First-principles data

crystal  symmetry  case  functional  remark  surface energy per unit area [J/m²]
ZnPbF6  R-3  (10-10) surface, 4.6 Å film  r²SCAN  doubtful: it includes the strain energy of another functional's geometry  0.6
Ga2GeSe2 (0001) surface  P3m1, #156  -  r2SCAN+rVV10  -  0.1